{"compound": "Li4Be3P3O12Br sodalite", "method": "r2SCAN", "max. longitudinal piezo coefficient e [C m⁻²]": 0.13, "maximum longitudinal piezoelectric strain constant [pC/N]": 1.2, "maximum shear piezoelectric charge constant [pC/N]": 2.0, "magnitude of dh [pC/N]": 0.0, "piezoelectric voltage constant g33 maximized over crystal orientation [mV m/N]": 25.6, "maximum k_t² [%]": 0.2}
{"compound": "FeK2Se2O6", "space_group": "R-3m, #166", "method": "PBEsol", "a-axis length [Å]": 5.553, "c-axis length [Å]": 18.35, "crystallographic density Dx [g/cm3]": 3.945, "avg. NN distance rNN [Å]": 1.941}